* Ba3MoO6 (C2/m), (010) surface, 6.0 Å film: hybrid DFT (HSE06) surface electron affinity 1.50 eV
* Ca4ZnO5 (I4), (110) surface, 10.4 Å film: DFT (r2SCAN) surface electron affinity 0.97 eV
* Ag2Al2TeSe3 (C2), (110) surface, ending in Te over Al, from the bulk band edges: r2SCAN+rVV10 surface electron affinity 4.17 eV
* antifluorite K2PtCl6, (1 1 0) slab, terminated by 2 Cl, with K2PtCl2 beneath, from the bulk band edges: hybrid DFT (HSE06) surface electron affinity 5.15 eV
* beta-FeSO4, (1 0 0) slab, O-terminated, with S and 3 O beneath, from the bulk band edges: r2SCAN+U surface electron affinity 4.92 eV
* orthorhombic MgAl2O4 (Cmcm), (0 0 1) slab, MgO-terminated, with O beneath, from the bulk band edges: hybrid DFT (HSE06) surface electron affinity 0.31 eV
* rhombohedral LiTaF6 (R-3), (01-12) slab, F-terminated, with 2 F beneath, from the bulk band edges: DFT (r2SCAN) surface electron affinity 3.82 eV
* orthorhombic BiInO3 (Pnma), (1 0 0) slab, terminated by 2 O, with BiO beneath, from the bulk band edges: hybrid DFT (HSE06) surface electron affinity 2.88 eV
* monoclinic InGa2BAs4 (Cm), (0 1 0) slab, film thickness 7.8 Å: hybrid DFT (HSE06) surface electron affinity 3.93 eV
* orthorhombic Zn3SSeTe (Imm2), (1 0 0) slab, film thickness 6.1 Å: DFT (r2SCAN) surface electron affinity 3.53 eV
* BaLa2CoS5 (I4/mcm), (101) surface, ending in half a plane of S over La, from the bulk band edges: DFT (r2SCAN) surface electron affinity 4.20 eV
* Na2LiBe2F7 (P-421m), (110) surface, ending in BeF over 2 F, from the bulk band edges: DFT (r2SCAN) surface electron affinity 0.60 eV